formula, functional, result
Bi4Ge3O12(110) on a cubic CdS(110) substrate, r2SCAN+rVV10, shortest nearest-neighbor distance across the interface 2.20 Å
IrO2(100) on a MgWO4(010) substrate, r2SCAN+rVV10, shortest nearest-neighbor distance across the interface 1.98 Å; interface dipole 1.30 eV
CrO2(100) on a Pb2O3(10-1) substrate, r2SCAN+rVV10, shortest nearest-neighbor distance across the interface 1.71 Å; interface dipole 1.22 eV
Pd3Sn(110) on a Ca3AsN(100) substrate, r2SCAN+rVV10, shortest nearest-neighbor distance across the interface 2.21 Å; interface dipole 2.61 eV
W2C(101) on a La2O2Te(101) substrate, r2SCAN+rVV10, shortest nearest-neighbor distance across the interface 1.99 Å; interface dipole 3.29 eV
Bi(01-15) on a cubic CdS(100) substrate, r2SCAN+rVV10, shortest nearest-neighbor distance across the interface 3.14 Å; interface dipole -0.66 eV
MgAl2O4(100) on a CoAsS(010) substrate, r2SCAN+rVV10, shortest nearest-neighbor distance across the interface 1.96 Å
TiW(110) [bcc (110)] on a tetragonal ZrO2(100) substrate, r2SCAN+rVV10, shortest nearest-neighbor distance across the interface 1.99 Å; interface dipole 2.25 eV
I41md NbP(001) on Pm-3m SrTiO3(110), r2SCAN+rVV10, shortest nearest-neighbor distance across the interface 1.94 Å
PtSe2(0001) on a 6H SiC(10-10) substrate, r2SCAN+rVV10, shortest nearest-neighbor distance across the interface 1.99 Å
Nb(100) on a ScAlN2(010) [wurtzite (10-10)] substrate, r2SCAN+rVV10, shortest nearest-neighbor distance across the interface 2.08 Å; interface dipole 1.67 eV
P-6m2 WC(10-10) on Fd-3m ZnGa2O4(110), r2SCAN+rVV10, shortest nearest-neighbor distance across the interface 1.40 Å; interface dipole -0.0433 eV
Ru(0001) on a RhF3(01-12) substrate, r2SCAN+rVV10, shortest nearest-neighbor distance across the interface 1.98 Å; interface dipole -2.94 eV
"NbP(001) on an Au(100) substrate, lattice match 2", r2SCAN+rVV10, shortest nearest-neighbor distance across the interface 2.68 Å
Pm-3n V3Sn(110) on F-43m ZnSe(110), r2SCAN+rVV10, shortest nearest-neighbor distance across the interface 2.42 Å; interface dipole -0.272 eV
NiSb2(010) on an Ag2MoO4(110) substrate, r2SCAN+rVV10, shortest nearest-neighbor distance across the interface 1.91 Å; interface dipole -0.66 eV
Fm-3m Th(111) on Fm-3m LaP(100), r2SCAN+rVV10, shortest nearest-neighbor distance across the interface 3.01 Å
Pbcm CaNb2O4(100) on Fm-3m SrF2(110), r2SCAN+rVV10, shortest nearest-neighbor distance across the interface 2.23 Å
1T'-MoTe2(001) on an Y6WO12(11-20) substrate, r2SCAN+rVV10, shortest nearest-neighbor distance across the interface 3.15 Å; interface dipole 0.52 eV
TiAl3(112) on a tetragonal ZrO2(100) substrate, r2SCAN+rVV10, shortest nearest-neighbor distance across the interface 1.95 Å; interface dipole 1.59 eV
CoGe2(110) on a CdGeAs2(100) substrate, r2SCAN+rVV10, shortest nearest-neighbor distance across the interface 2.24 Å
Nb2AlC(0001) on an AlF3(0001) substrate, r2SCAN+rVV10, shortest nearest-neighbor distance across the interface 1.80 Å; interface dipole -2.07 eV
InGaAs2(100) [zincblende (110)] on a Cu2O(110) substrate, r2SCAN+rVV10, shortest nearest-neighbor distance across the interface 2.27 Å
TaN(11-20) [P-6m2] on a ZnO(11-20) substrate, r2SCAN+rVV10, shortest nearest-neighbor distance across the interface 2.01 Å; interface dipole 0.327 eV